Simulation summary

[PBEsol, harmonic] orthorhombic TmRuGe (thulium ruthenium germanide) (Pnma): maximum lattice vibrational frequency at the PBEsol level = 241 cm^-1, PBEsol frequency of the most unstable phonon mode (negative, or 0 if no mode is unstable) = 0 cm^-1, lowest zone-centre optic phonon wavenumber calculated with PBEsol (negative when imaginary) = 85 cm^-1, Ge-projected mean phonon frequency from PBEsol = 186 cm^-1, DFT-PBEsol per-axis ⟨u²⟩^(1/2) of Ge at T = 298 K = 0.074 Å, DFT-PBEsol per-axis ⟨u²⟩^(1/2) of Ge at T = 0 K = 0.0384 Å